Simulation summary

Within rev-vdW-DF2, Re1 S4 W1 (space group P-6m2, no. 187) is found to have a unit cell volume of 107.0 Å³ and a number of formula units Z of 1.
Within LDA, Cs2 F6 Si1 (space group Fm-3m, no. 225) is found to have a unit cell volume of 629.4 Å³, a number of formula units Z of 4 and a volume per atom of 17.48 Å³.
Within vdW-DF-C09, Mg1 Sn1 Ti2 (space group P4/mmm, no. 123) is found to have a unit cell volume (Z = 1) of 73.44 Å³.
Mn1 Se1 (space group Pmc2_1, no. 26) was studied in LDA, where its unit cell volume equals 86.12 Å³ and its number of formula units Z equals 2.
Rb2NaH2(BH4) (space group P3m1) was studied in r2SCAN+rVV10, where its unit cell volume equals 164.0 Å³ and its number of formula units Z equals 1.
Ga2 Ge1 Tc1 (space group Pmn2_1, no. 31) was studied in r²SCAN, where its unit cell volume (Z = 4) equals 287.7 Å³.
Within GGA-PBEsol, Pt2AgGa (space group P4/mmm) is found to have a unit cell volume (Z = 1) of 60.32 Å³.
Within r²SCAN, Al4 Au1 Li3 Te8 (space group P-4, no. 81) is found to have a unit cell volume of 480.0 Å³, a number of atoms in the cell of 16 and a volume per atom of 30.00 Å³.
ordered GaP0.375As0.625 (space group Amm2, no. 38) was studied in r²SCAN, where its unit cell volume (32 atoms) equals 696.2 Å³.
Within MS-PBEl, Hf5Zn (space group P4/mmm) is found to have a unit cell volume of 123.7 Å³ and a number of formula units Z of 1.
F1 H2 K1 Mg1 (space group P4/mmm, no. 123) was studied in r2SCAN+rVV10, where its unit cell volume equals 62.50 Å³ and its number of atoms in the cell equals 5.
Cu1 W1 (space group R-3m, no. 166) was studied in GGA-PBE, where its unit cell volume (hexagonal axes, 6 atoms) equals 86.71 Å³.
Ba2 Pt2 Zn1 (space group R-3m, no. 166) was studied in HSEsol, where its unit cell volume (hexagonal axes) equals 500.3 Å³ and its number of formula units Z equals 3.
Within r²SCAN, AlI3 (space group C2/m) is found to have a unit cell volume of 738.9 Å³ and a number of formula units Z of 4.
Ni1 Pt1 Si2 Ti2 (space group Pmn2_1, no. 31) was studied in r²SCAN, where its unit cell volume (Z = 2) equals 166.8 Å³.
Within GGA-PBEsol, Al1 C1 Ti2 (space group R3m, no. 160) is found to have a unit cell volume (hexagonal axes, Z = 3) of 163.5 Å³.